crystal & symmetry & theory & result \\
\hline
LiBiTi2O6 & P4mm & PBEsol & cell volume V (Z = 1) 124.5 Å³ \\
InNi$_4$Sc & No. 216 & HSE06 & unit cell volume 320.3 Å³; number of atoms in the cell 24 \\
ScBi2AlO6 & R3 & PBE & cell volume (hexagonal axes, Z = 3) 403.1 Å³ \\
Cu$_6$NiSn & No. 59 & r2SCAN & volume of the conventional unit cell (Z = 2) 199.2 Å³ \\
NaBiTe2 & P4/mmm & r2SCAN & unit-cell volume 126.9 Å³; number of formula units Z 1 \\
NiPr$_2$Sn$_4$ & No. 62 & r2SCAN & cell volume (28 atoms) 707.3 Å³; volume per atom 25.26 Å³ \\
ordered Mg$_{0.8}$Hg$_{0.2}$O & No. 71 & SevenNet-l3i5+D3(BJ) (machine-learned potential) & unit cell volume 212.8 Å³; number of atoms in the cell 20; volume per atom 10.64 Å³ \\
Li8P2Se & Immm & r2SCAN & cell volume 318.1 Å³; number of atoms in the cell 22; volume per atom 14.46 Å³ \\
Be$_2$N$_2$Zr & No. 194 & r2SCAN & cell volume (Z = 2) 86.10 Å³ \\
InTe$_2$ & No. 63 & r2SCAN+rVV10 & unit cell volume (12 atoms) 369.5 Å³ \\
In$_4$PbS$_3$ & No. 139 & HSE06 & volume of the conventional unit cell 385.7 Å³; number of atoms in the cell 16 \\
YLuS3 & Cmcm & r2SCAN & cell volume 440.7 Å³; number of formula units Z 4 \\
ZrGaTl2 & I4/mmm & optB88-vdW & cell volume V 183.0 Å³; number of atoms in the cell 8; volume per atom 22.87 Å³ \\
AsMgNTh & No. 166 & r2SCAN & cell volume (hexagonal axes, Z = 12) 998.9 Å³ \\
HfO$_4$Zn$_2$ & No. 74 & r2SCAN & unit cell volume 328.5 Å³; number of formula units Z 4; volume per atom 11.73 Å³ \\
As$_2$Nb & No. 205 & PBEsol & cell volume (12 atoms) 249.1 Å³ \\
Si-XII & - & GFN1-xTB (tight binding) & unit cell volume (hexagonal axes, 24 atoms) 477.3 Å³; volume per atom 19.89 Å³ \\
Nb$_5$V & No. 65 & PBEsol & volume of the unit cell (12 atoms) 201.7 Å³ \\
BaO$_4$Sr$_2$Zn & No. 63 & r2SCAN & unit-cell volume 535.0 Å³; number of atoms in the cell 32 \\
O$_{20}$SnTi$_9$ & No. 82 & r2SCAN & cell volume V 698.4 Å³; number of formula units Z 2 \\
Ca$_9$Se$_{16}$Sn$_7$ & No. 223 & r2SCAN+rVV10 & unit cell volume (Z = 2) 1695 Å³ \\
calcite-type CCoO$_3$ & - & r2SCAN & conventional cell volume (hexagonal axes) 277.5 Å³; number of formula units Z 6 \\
Ag$_2$FeNpO$_6$ & No. 12 & r2SCAN+U & unit-cell volume (Z = 2) 246.4 Å³ \\
NW & No. 62 & PBEsol & unit cell volume (8 atoms) 79.61 Å³ \\